[r2SCAN] Hf3O3N2 [Cmc21]: maximum longitudinal piezoelectric modulus e = 0.87 C/m², max. longitudinal piezo coefficient d = 2.9 pC/N, maximum shear piezoelectric coefficient d = 2.6 pC/N, magnitude of the hydrostatic piezoelectric strain constant = 2.6 pC/N, largest longitudinal piezoelectric voltage constant = 15.2 mV m/N, square of the maximum thickness-mode electromechanical coupling factor = 1.3 %
[r2SCAN] Ga5P3Se3 [Pmm2]: maximum longitudinal piezoelectric modulus e = 0.22 C/m², max. longitudinal piezo coefficient d = 1.9 pC/N, maximum shear piezoelectric coefficient d = 4.1 pC/N, magnitude of the hydrostatic piezoelectric strain constant = 1.3 pC/N, largest longitudinal piezoelectric voltage constant = 19.0 mV m/N, square of the maximum thickness-mode electromechanical coupling factor = 0.4 %
[r2SCAN+rVV10 and r2SCAN] Li3VO4·8H2O [P1]: maximum longitudinal piezoelectric modulus e = 0.26 C/m², max. longitudinal piezo coefficient d = 6.4 pC/N, maximum shear piezoelectric coefficient d = 9.2 pC/N, magnitude of the hydrostatic piezoelectric strain constant = 3.5 pC/N, largest longitudinal piezoelectric voltage constant = 138 mV m/N, square of the maximum thickness-mode electromechanical coupling factor = 2.4 %
[r2SCAN] langasite-type CTAS: maximum longitudinal piezoelectric modulus e = 0.31 C/m², max. longitudinal piezo coefficient d = 3.4 pC/N, maximum shear piezoelectric coefficient d = 9.6 pC/N, magnitude of the hydrostatic piezoelectric strain constant = 0.0 pC/N, largest longitudinal piezoelectric voltage constant = 26.4 mV m/N, square of the maximum thickness-mode electromechanical coupling factor = 0.5 %